- Mg5CdO6 [No. 12], point defect O_{i}: r2SCAN with HSE06 band edges (remark: further charges may be stable) emission width at 300 K (hole capture at charge -1) 0.90 eV
- Ca2Ge7O16 [P-4b2], Al on Ge's site, site 4g at 0.37 0.87 0: DFT-HSE06 emission width at 300 K (electron capture at charge 0) 0.78 eV
- Ca4AsPO [No. 107], point defect C_{P}: r2SCAN with HSE06 band edges emission width at 300 K (electron capture at charge 0) 0.37 eV
- baddeleyite (zirconia), point defect N_{O}, at (0.05, 0.76, 0.02) on a 4e lattice site: r2SCAN with HSE06 band edges (remark: further charges may be stable) emission width at 300 K (electron capture at charge 0) 0.67 eV
- dysprosium oxide [No. 206], point defect Na_{Dy}, 8a (0, 0, 0): r2SCAN with HSE06 band edges (remark: further charges may be stable) emission width at 300 K (electron capture at charge -1) 0.63 eV
- zinc-blende ZnS [No. 216], point defect S_{Zn}: r2SCAN with HSE06 band edges emission width at 300 K (hole capture at charge -1) 0.56 eV
- SrCaNF [No. 160], point defect Co_{Ca}: r2SCAN with HSE06 band edges emission width at 300 K (hole capture at charge 0) 0.54 eV
- scheelite-type scandium vanadate [No. 88], point defect O_{i}: r2SCAN with HSE06 band edges emission width at 300 K (hole capture at charge -2) 0.63 eV